Computed values

At the r²SCAN+rVV10 with HSE06 band edges level, Sn on As's site in As2Se3 [C2/m] (site 4i at 0.3 0 0.86) (remark: further charges may be stable) shows a charge-state transition level (1+/0) referenced to the VBM of 0.95 eV and a charge-state transition level (1+/0) under the CBM of 0.10 eV.
According to r2SCAN, intermetallic Sc2Fe3Ru [R-3m, no. 166] has a width of the hyperbolic frequency range of 0.00 eV and an interband ε_2 averaged over 800–2500 nm of 41.